crystal	symmetry	case	functional	remark	result
C₂H₅KN₃O₃PS₂	P-1, no. 2	p-type carriers	r2SCAN + SOC	The holes are so heavy that they may hop rather than move in bands, which the calculation assumes	S (900 K, doping 1e+18 cm⁻³) 768 μV/K; S (900 K, doping 1e+19 cm⁻³) 570 μV/K; S (900 K, doping 1e+20 cm⁻³) 371 μV/K; S (900 K, doping 1e+21 cm⁻³) 167 μV/K
Mg2CdZnS4	I-42m	electrons	HSE06 + SOC	-	S (900 K, doping 1e+18 cm⁻³) -452 μV/K; S (900 K, doping 1e+19 cm⁻³) -259 μV/K; S (900 K, doping 1e+20 cm⁻³) -99 μV/K
NbCu₂KS₄	Ama2, no. 40	n-type conduction	HSE06 + SOC	-	S (900 K, doping 1e+18 cm⁻³) -780 μV/K; S (900 K, doping 1e+19 cm⁻³) -581 μV/K; S (900 K, doping 1e+20 cm⁻³) -382 μV/K; S (900 K, doping 1e+21 cm⁻³) -182 μV/K
AgBSe₂	C2/c, no. 15	n-type conduction	r2SCAN + SOC	-	S (900 K, doping 1e+18 cm⁻³) -713 μV/K; S (900 K, doping 1e+19 cm⁻³) -518 μV/K; S (900 K, doping 1e+20 cm⁻³) -322 μV/K; S (900 K, doping 1e+21 cm⁻³) -145 μV/K
NaBC₆H₃F₅	P2₁, no. 4	n-type conduction	HSE06 + SOC	-	S (900 K, doping 1e+18 cm⁻³) -583 μV/K; S (900 K, doping 1e+19 cm⁻³) -386 μV/K; S (900 K, doping 1e+20 cm⁻³) -196 μV/K; S (900 K, doping 1e+21 cm⁻³) -56 μV/K
Al₂BaSe₄	Cccm, no. 66	p-type carriers	r2SCAN + SOC	-	S (900 K, doping 1e+18 cm⁻³) 721 μV/K; S (900 K, doping 1e+19 cm⁻³) 522 μV/K; S (900 K, doping 1e+20 cm⁻³) 326 μV/K; S (900 K, doping 1e+21 cm⁻³) 142 μV/K
Ga₂SbP	I-42d, no. 122	p-type carriers	r2SCAN + SOC	The undoped crystal's own electrons and holes change the coefficient by 10 μV/K or more up to 10¹⁸ per cm³ at 900 K, and the second set's often at heavier doping and lower temperature too. Those values hang on the gap, and on giving electrons and holes the same relaxation time. r2SCAN usually makes a gap too narrow. HSE06 gives these bands a gap of 1.53 eV	S (900 K, doping 1e+18 cm⁻³) 603 μV/K; S (900 K, doping 1e+19 cm⁻³) 420 μV/K; S (900 K, doping 1e+20 cm⁻³) 238 μV/K; S (900 K, doping 1e+21 cm⁻³) 105 μV/K
Cs3CdBr5	I4/mcm	electrons	HSE06 + SOC	-	S (900 K, doping 1e+18 cm⁻³) -536 μV/K; S (900 K, doping 1e+19 cm⁻³) -340 μV/K; S (900 K, doping 1e+20 cm⁻³) -157 μV/K
Ir₂CaGe₂	I4/mmm, no. 139	n-type conduction	r2SCAN + SOC	The undoped crystal's own electrons and holes change the coefficient by 10 μV/K or more up to 10²¹ per cm³ at 300 K, up to 10²¹ at 600 K and up to 10²¹ at 900 K, and the second set's often at heavier doping and lower temperature too. Those values hang on the overlap, and on giving electrons and holes the same relaxation time	S (900 K, doping 1e+18 cm⁻³) -2 μV/K; S (900 K, doping 1e+19 cm⁻³) -2 μV/K; S (900 K, doping 1e+20 cm⁻³) -2 μV/K; S (900 K, doping 1e+21 cm⁻³) -2 μV/K
SnCdCu₂Se₂S₂	C2, no. 5	p-type carriers	HSE06 + SOC	-	S (900 K, doping 1e+18 cm⁻³) 533 μV/K; S (900 K, doping 1e+19 cm⁻³) 511 μV/K; S (900 K, doping 1e+20 cm⁻³) 319 μV/K; S (900 K, doping 1e+21 cm⁻³) 147 μV/K
Mg₄Te₃Se	R3m, no. 160	n-type conduction	r2SCAN + SOC	-	S (900 K, doping 1e+18 cm⁻³) -462 μV/K; S (900 K, doping 1e+19 cm⁻³) -270 μV/K; S (900 K, doping 1e+20 cm⁻³) -121 μV/K
Al₂InN₃	Cmc2₁, no. 36	n-type conduction	HSE06 + SOC	-	S (900 K, doping 1e+18 cm⁻³) -476 μV/K; S (900 K, doping 1e+19 cm⁻³) -281 μV/K; S (900 K, doping 1e+20 cm⁻³) -114 μV/K